crystal	space group	theory	result
Cu2MoPt9	P4/mmm	r2SCAN	quadrupole coupling size (Cu) 3.23 MHz; highest NQR line (Cu) 1.62 MHz
CuSiZr	I4/mmm	r2SCAN	quadrupole coupling size (Cu) 9.50 MHz; highest NQR line (Cu) 4.86 MHz; field gradient Vzz (Si) 1.67 ×10²¹ V/m²; field gradient's asymmetry (Si) 0.00
Al4Fe7Zn	P-3m1	r2SCAN	quadrupole coupling size (Zn) 8.58 MHz; highest NQR line (Zn) 2.58 MHz
Ca4TcN5	I4	r2SCAN	quadrupole coupling size (Tc) 63.5 MHz; highest NQR line (Tc) 10.6 MHz
B2CaCuPt6	P6/mmm	r2SCAN	quadrupole coupling size (Cu) 36.2 MHz; highest NQR line (Cu) 18.1 MHz; field gradient's asymmetry (B) 0.00
Ba2BiTaS6	C2/m	r2SCAN+rVV10	quadrupole coupling size (Bi) 48.3 MHz; highest NQR line (Bi) 8.01 MHz; field gradient Vzz (Ta) 2.77 ×10²¹ V/m²; field gradient's asymmetry (Ta) 0.26; quadrupole coupling size (Ta) 213 MHz; highest NQR line (Ta) 45.2 MHz
CaCuZn11	C2/m	r2SCAN	quadrupole coupling size (Cu) 2.34 MHz; highest NQR line (Cu) 1.22 MHz
F11ZnZr2	C2/c	r2SCAN	quadrupole coupling size (Zr) 39.1 MHz; highest NQR line (Zr) 11.5 MHz
BiCLa2Mg	P4/mmm	r2SCAN+rVV10	quadrupole coupling size (Mg) 23.3 MHz; highest NQR line (Mg) 7.00 MHz; field gradient Vzz (C) 2.24 ×10²¹ V/m²; field gradient's asymmetry (C) 0.00; field gradient Vzz (Bi) -29.9 ×10²¹ V/m²; field gradient's asymmetry (Bi) 0.00
Br6CsHgSc	P312	r2SCAN+rVV10	quadrupole coupling size (Sc) 2.01 MHz; highest NQR line (Sc) 0.431 MHz; field gradient Vzz (Br) -15.5 ×10²¹ V/m²; field gradient's asymmetry (Br) 0.57; quadrupole coupling size (Br) 116 MHz; highest NQR line (Br) 60.9 MHz
SSeSn	P63mc	r2SCAN+rVV10	quadrupole coupling size (S) 9.90 MHz; highest NQR line (S) 4.95 MHz
Mg2ZnMoN4	I-42m	r2SCAN	quadrupole coupling size (Zn) 9.17 MHz; highest NQR line (Zn) 2.75 MHz; field gradient Vzz (Mo) 2.69 ×10²¹ V/m²; field gradient's asymmetry (Mo) 0.00; quadrupole coupling size (Mo) 1.43 MHz; highest NQR line (Mo) 0.429 MHz